With r2SCAN+rVV10 shifted to the HSE06 gap, we obtain for C13H12N4O4 in P21 an onset of direct absorption at 1 per μm of 2.95 eV, a theoretical onset above band gap of 0.00 eV, an onset of direct absorption at 10 per μm of 3.00 eV, a direct absorption at 589 nm of 0.00 per μm and an efficiency of an ideal solar cell 0.5 μm thick by direct absorption of 5.2 %.
Calculations on LiLuCl4 in P2/c with r2SCAN+rVV10 shifted to the HSE06 gap yield an onset of direct absorption at 1 per μm of 6.38 eV, a theoretical onset above band gap of 0.23 eV, an onset of direct absorption at 10 per μm of 6.70 eV, a direct absorption at 589 nm of 0.00 per μm and an efficiency of an ideal solar cell 0.5 μm thick by direct absorption of 0.0 %.
Calculations on GeNa2Rh2S6 in C2/m, No. 12 with r2SCAN shifted to the HSE06 gap yield an onset of direct absorption at 1 per μm of 2.77 eV, a theoretical onset above band gap of 0.14 eV, an onset of direct absorption at 10 per μm of 2.86 eV, a direct absorption at 589 nm of 0.00 per μm and an efficiency of an ideal solar cell 0.5 μm thick by direct absorption of 7.0 %.
With r2SCAN shifted to the HSE06 gap, we obtain for AsCdKO4 in R-3, No. 148 an onset of direct absorption at 1 per μm of 5.08 eV, a theoretical onset above band gap of 0.93 eV, an onset of direct absorption at 10 per μm of 5.30 eV, a direct absorption at 589 nm of 0.00 per μm and an efficiency of an ideal solar cell 0.5 μm thick by direct absorption of 0.0 %.
Calculations on AcC2N4Na in I422, No. 97 with r2SCAN shifted to the HSE06 gap yield an onset of direct absorption at 1 per μm of 5.02 eV, a theoretical onset above band gap of 0.36 eV, an onset of direct absorption at 10 per μm of 5.37 eV, a direct absorption at 589 nm of 0.00 per μm and an efficiency of an ideal solar cell 0.5 μm thick by direct absorption of 0.0 %.
Calculations on AcBeH5 in R-3c, No. 167 with r2SCAN shifted to the HSE06 gap yield an onset of direct absorption at 1 per μm of 3.72 eV, a theoretical onset above band gap of 0.66 eV, an onset of direct absorption at 10 per μm of 4.15 eV, a direct absorption at 589 nm of 0.00 per μm and an efficiency of an ideal solar cell 0.5 μm thick by direct absorption of 0.4 %.
With r2SCAN+U shifted to the HSE06 gap, we obtain for BaCoF5 in P2_12_12_1, No. 19 an onset of direct absorption at 1 per μm of 4.37 eV, a theoretical onset above band gap of 0.09 eV, an onset of direct absorption at 10 per μm of 5.22 eV, a direct absorption at 589 nm of 0.00 per μm and an efficiency of an ideal solar cell 0.5 μm thick by direct absorption of 0.0 %.
With r2SCAN shifted to the HSE06 gap, we obtain for Ag2NbO6Ta in P4/mmm, No. 123 an onset of direct absorption at 1 per μm of 3.09 eV, a theoretical onset above band gap of 0.31 eV, an onset of direct absorption at 10 per μm of 3.59 eV, a direct absorption at 589 nm of 0.00 per μm and an efficiency of an ideal solar cell 0.5 μm thick by direct absorption of 3.1 %.